Simulation summary

Cu2F8GdTl (space group I422, No. 97); r2SCAN+U; occupation n_6s per Tl atom 1.9; Tl 6s-band center vs. VBM (occupied states) -1.43 eV; occupation n_6p per Tl atom 0.4; Tl 6p-band center vs. VBM (occupied states) -3.48 eV; occupation n_5d per Gd atom 0.9; Gd 5d-band center vs. VBM (occupied states) -4.05 eV
Fe6InN2Zn (space group R-3m, No. 166); DFT (r2SCAN); bulk modulus B 159 GPa
InY3Zn2 (space group P4/mmm, No. 123); DFT (r2SCAN); elastic modulus c11 95.0 GPa; elastic modulus c12 43.5 GPa; elastic modulus c13 53.6 GPa; elastic modulus c33 90.1 GPa; elastic modulus c44 52.8 GPa; elastic modulus c66 50.9 GPa
F6LiNb (space group R-3, No. 148); DFT (r2SCAN); square root of the c-axis mean-square displacement (MSD) of Li at 298 K 0.137 Å; r.m.s. amplitude of thermal vibration of Li transverse to the c-axis at T = 298 K 0.145 Å; square root of the c-axis mean-square displacement (MSD) of Nb at 298 K 0.100 Å; r.m.s. amplitude of thermal vibration of Nb transverse to the c-axis at T = 298 K 0.109 Å; square root of the c-axis mean-square displacement (MSD) of F at 298 K 0.144 Å; r.m.s. amplitude of thermal vibration of F transverse to the c-axis at T = 298 K 0.149 Å
CrIrTe (space group Cmcm); r2SCAN+rVV10; computed monolayer band gap 0.00 eV
ZnSnSbP (space group Cc), (010) surface; DFT (r2SCAN); surface energy σ 0.62 J m-2
Co5RhO8 (space group R-3m); r2SCAN+U; energy above the ground-state hull 3 meV per atom; density 6.33 g/cc
Mg4ZnSe5 (space group R3m), Li on Zn's site; r2SCAN+rVV10 with HSE06 band edges (remark: further charges may be stable); zero-phonon transition energy for electron capture by the q = 0 defect 2.20 eV; lattice reorganization energy λ (e⁻ capture, initial q = 0) 0.67 eV; mean energy of the phonons coupled to electron capture by a center of charge 0 23 meV; lower-bound Huang-Rhys factor for capture of an electron by the defect with charge 0 28.9; classical barrier height Eb for radiationless electron capture at defect charge 0 0.88 eV; PL peak position for radiative electron capture by the 0 charge state 1.53 eV
I4/mcm Mo5Si3(100) on Fm-3m LaBi(100); r2SCAN+rVV10; separation work 2.19 J m-2; shortest nearest-neighbor distance across the interface 2.76 Å; Φ(Mo5Si3) − Φ(LaBi) 0.40 eV
3R-GaSe, under +3% shear between [11-20] and [1-100]; r2SCAN+D3(BJ); softest optical mode frequency at q = 0 (negative if unstable) 58.93 cm^-1
Br2Eu (space group P4/n, No. 85), at T = 300 K; r2SCAN+rVV10; median free path of the heat carriers 9.1 nm; thermal-conductivity-weighted median phonon group velocity 1.4 km s⁻¹; thermal-conductivity-weighted median phonon lifetime 5.8 ps
CeSb (space group Fm-3m, No. 225), Bi dopant on a Sb site, site fraction 1/16; rMS-RPBEl (remark: doubtful: it includes the strain energy of another functional's geometry); substitutional energy 0.77 eV